Calculated properties

SrLaAsSe in R3m by r2SCAN+rVV10 → avg. on-site spring constant k of Sr 74 N/m, avg. on-site spring constant k of La 110 N/m, avg. on-site spring constant k of As 95 N/m, avg. on-site spring constant k of Se 70 N/m
CrCu6O8 in Fm-3m by r2SCAN → K_0 159 GPa
Mn2Te5Y2 in C2/m by r2SCAN+rVV10 → density 5.17 g/cm3, energy above the convex hull of competing phases 63 meV atom⁻¹, cohesive energy (E_coh) 4.25 eV per atom
MgS (magnesium monosulfide) in Pm-3n by r2SCAN+rVV10 → E_form -1.5 eV per atom [experiment: MgS (rock salt, Fm-3m): formation enthalpy = -346 kJ/mol, or -1.79 eV/atom]
Mo5Nb6W in Immm by r2SCAN → density of electronic states at ε_F 0.56 per eV per atom
VZn3 in Fm-3m by SevenNet-0 (machine-learned potential) → min. optical phonon freq. at Γ (imag. as negative) 112.3 cm⁻¹
CePd2Zn3 in P6/mmm by r2SCAN → density of electronic states at ε_F 0.70 per eV per atom
CaK3Np2O9 in P3m1 by r2SCAN+U → energy above hull (E_hull) 59 meV atom⁻¹, density 5.50 g/cm3
CaPd2Al5 in Immm by r2SCAN → Im ε_inter at ħω = 3 eV 13, Im ε_inter at ħω = 5 eV 5.0
ZnS0.8125Te0.1875–Zn0.4375Mg0.5625S heterointerface on Zn0.4375Mg0.5625S(001) by HSE06 + spin-orbit coupling → CBO (Zn0.4375Mg0.5625S − ZnS0.8125Te0.1875) 0.216 eV, VBO (ZnS0.8125Te0.1875 − Zn0.4375Mg0.5625S) 1.32 eV, calculated energy gap of ZnS0.8125Te0.1875 2.40 eV, calculated energy gap of Zn0.4375Mg0.5625S 3.94 eV
NiRhW2 in Pmm2 by r2SCAN → D(E_F) with spin-orbit interaction 0.65 per eV per atom, cohesive energy E_c including the spin-orbit interaction 6.26 eV per atom
B4H16Hf in P-43m by r2SCAN+rVV10 → calculated direct band gap with SOC 5.80 eV
PSbZr2 in P63/mmc by r2SCAN → ρλ figure of merit along the worst transport axis 46.1 ×10⁻¹⁶ Ω m²
CrO4Ti in I41md by r2SCAN → V/N 10 Å^3/atom
AlCa2Rh3 in R-3m by r2SCAN → average volume of calcium atoms by Bader partitioning 12.8 Å^3, average volume of rhodium atoms by Bader partitioning 24.0 Å^3, average volume of aluminum atoms by Bader partitioning 8.9 Å^3
F7KVZr in Pnna by r2SCAN+U → K_0 41 GPa
Rb4PaO5 in I4 by r2SCAN → volume magnetization μ_0M 0.055 T
AtCl3 in Cmc21 by r2SCAN+rVV10 → V/N 31 Å^3/atom
In3Pt2SnSr2 in Cm by r2SCAN → Sn 5s electron count per atom (filled states) 1.5, centroid of the occupied Sn 5s PDOS (E_F = 0) -7.49 eV, Sn 5p electron count per atom (filled states) 3.0, centroid of the occupied Sn 5p PDOS (E_F = 0) -2.93 eV
CrO4Tm in I4122 by r2SCAN+U → avg. on-site spring constant k of Tm 206 N/m, avg. on-site spring constant k of Cr 736 N/m, avg. on-site spring constant k of O 238 N/m
wurtzite BP in P63mc, P 2p3/2 core level by HSE06 → binding energy E_B (E_VBM = 0) 129.48 eV
ZnBeSe2 in I-42d, holes by r2SCAN + spin-orbit coupling → Seebeck coefficient (1e+18 cm⁻³ doping, 900 K) 673 μV/K, Seebeck coefficient (1e+19 cm⁻³ doping, 900 K) 475 μV/K, Seebeck coefficient (1e+20 cm⁻³ doping, 900 K) 284 μV/K, Seebeck coefficient (1e+21 cm⁻³ doping, 900 K) 130 μV/K
a-Ga27Si19Sb8Te46 (at.%) by r2SCAN+rVV10 (remark: a learned potential made the glass) → specific heat capacity in the harmonic approximation at 500 K 0.263 J/g·K, specific heat capacity in the harmonic approximation at 600 K 0.265 J/g·K
AgCl5Tc in P-1 by r2SCAN+rVV10 → energy above hull (E_hull) 53 meV atom⁻¹, cohesive energy (E_coh) 3.24 eV per atom, density 3.54 g/cm3